{"formula": "Ho2O2CN2", "sg": "No. 164", "xc": "PBEsol, quasi-harmonic to first order, at constant pressure", "C_p at 300 K (PBEsol) [J/(mol K)]": 128.8}
{"formula": "Ag2Te3Se", "sg": "No. 164", "xc": "PBEsol, harmonic", "ratio of upper to lower edge frequency of the lowest phonon band gap (PBEsol, 1 if no gap)": 1, "phonon zero-point energy (ZPE) with the PBEsol functional [meV per atom]": 16.6, "vibrational entropy at 298 K (PBEsol) [J/(mol K)]": 291.6}
{"formula": "Al2PdMo2B2", "sg": "No. 65", "xc": "PBEsol, quasi-harmonic to first order, at constant pressure, with the electrons' part, if any", "C_p at 300 K (PBEsol) [J/(mol K)]": 143.5}
{"formula": "TiMo", "sg": "Pm-3m", "xc": "PET-OMAD-S (machine-learned potential)", "mean linear thermal expansivity at 300 K [ppm/°C]": 9.335, "mean Gruneisen parameter ⟨γ⟩ (300 K)": 1.771, "C_p at 300 K [J/(mol K)]": 47.52, "entropy at 298.15 K [J/(mol K)]": 64.76}